* LiMg4InSn (P4/mmm): GGA-PBEsol net magnetic moment per f.u. 0.00 μB
* NiPt6Fe2 (Fmmm): HSEsol net magnetic moment 10.48 μB per formula unit
* HfZn2Ga (P4/mmm): r²SCAN+rVV10 magnetic moment 0.00 μB per formula unit
* PrAlO3 (R-3c): r²SCAN (remark: 4f moments left out) total magnetic moment 0.00 μB/formula unit
* Zn4Se3S (P-43m): r²SCAN+rVV10 net magnetic moment per f.u. 0.00 μB
* K2VO5B (Pm): r²SCAN net magnetic moment 0.00 μB per formula unit
* AgLiCs2Cl4 (I-42d): r²SCAN net magnetic moment per f.u. 0.00 μB
* FeCu3 (P4/mmm): LDA (VWN) magnetic moment 0.00 μB per formula unit